{"formula": "GdYbV2O8", "sg": "I-4m2, tetragonal", "xc": "r2SCAN", "unsigned on-site spin magnetic moment (Gd, w/ SOC) [μ_B]": 6.84, "unsigned on-site spin magnetic moment (Yb, w/ SOC) [μ_B]": 0.88}
{"formula": "Ca3Pd4", "sg": "R-3, rhombohedral", "xc": "r2SCAN", "n(Pd 4d) per atom summed over filled states": 9.7, "band center ε_4d − E_F of occupied Pd states [eV]": -2.51}
{"formula": "Ag2PtBr5", "sg": "Cmcm", "xc": "r2SCAN+rVV10", "⟨V_Bader⟩(Ag) [Å^3]": 20.2, "⟨V_Bader⟩(Pt) [Å^3]": 17.4, "⟨V_Bader⟩(Br) [Å^3]": 31.4}
{"formula": "cerussite (lead(II) carbonate)", "case": "Cu(i), at the chemical potential limit most favorable to the defect", "xc": "r2SCAN with HSE06 band edges", "formation energy with the Fermi level at midgap [eV]": 1.25}